## double perovskite Ca2CoTeO6, at 300 K
r²SCAN+U results
cubic anharmonicity of the forces at classical thermal amplitudes as a percentage of the harmonic term: 14
percentage share of four-phonon interactions in the scattering of heat-conducting phonons: 9
Wigner coherence term as a percentage of total κL: 9

## BaGa4O7 (P63/m, #176), at 300 K
DFT (r2SCAN) results
cubic anharmonicity of the forces at classical thermal amplitudes as a percentage of the harmonic term: 16
percentage share of four-phonon interactions in the scattering of heat-conducting phonons: 6
Wigner coherence term as a percentage of total κL: 7

## RbSb2 (C2/m, #12), at 300 K
r²SCAN+rVV10 results
cubic anharmonicity of the forces at classical thermal amplitudes as a percentage of the harmonic term: 21
percentage share of four-phonon interactions in the scattering of heat-conducting phonons: 20
Wigner coherence term as a percentage of total κL: 7

## Co3NiSi8 (Pm-3m, #221), at 300 K
DFT (r2SCAN) results
cubic anharmonicity of the forces at classical thermal amplitudes as a percentage of the harmonic term: 15
percentage share of four-phonon interactions in the scattering of heat-conducting phonons: 4
Wigner coherence term as a percentage of total κL: 2

## CsRb3Se2 (Pmc21, #26), at 300 K
r²SCAN+rVV10 results
cubic anharmonicity of the forces at classical thermal amplitudes as a percentage of the harmonic term: 27
percentage share of four-phonon interactions in the scattering of heat-conducting phonons: 17
Wigner coherence term as a percentage of total κL: 31

## LaYS3 (Pnma), at 300 K
r²SCAN+rVV10 results
cubic anharmonicity of the forces at classical thermal amplitudes as a percentage of the harmonic term: 18
percentage share of four-phonon interactions in the scattering of heat-conducting phonons: 20
Wigner coherence term as a percentage of total κL: 19

## CuFeO(PO4) (Pnma), at 300 K
r²SCAN+U results
cubic anharmonicity of the forces at classical thermal amplitudes as a percentage of the harmonic term: 15
percentage share of four-phonon interactions in the scattering of heat-conducting phonons: 12
Wigner coherence term as a percentage of total κL: 11

## full-Heusler Fe2NbAl (Fm-3m), at 600 K
DFT (r2SCAN) results
cubic anharmonicity of the forces at classical thermal amplitudes as a percentage of the harmonic term: 13
percentage share of four-phonon interactions in the scattering of heat-conducting phonons: 10
Wigner coherence term as a percentage of total κL: 0.00